Computed values

r2SCAN+SOC predicts that Co6Ti5Mg in Immm has a total spin magnetisation (μ₀M_spin) of 0.29 T.

PBEsol gives Cu4AuRh in Pmmm a formation energy from the elements of 0.0 eV atom⁻¹.